Simulation summary

| Formula | Theory | Remark | Harmonic heat capacity (100 K) [J/(g K)] | Harmonic heat capacity (150 K) [J/(g K)] | Harmonic heat capacity (200 K) [J/(g K)] | Harmonic heat capacity (250 K) [J/(g K)] | Harmonic heat capacity (300 K) [J/(g K)] | Harmonic heat capacity (400 K) [J/(g K)] |
|---|---|---|---|---|---|---|---|---|
| amorphous Al60Ti40 oxide | r2SCAN+rVV10 | a learned potential made the glass | 0.223 | 0.387 | 0.529 | 0.641 | 0.729 | 0.846 |
| a-Si₀.₆₅B₀.₃₅OxNy (N/(N+O) = 0.55) | r2SCAN+rVV10 | a learned potential made the glass | 0.207 | 0.361 | 0.504 | 0.632 | 0.743 | 0.916 |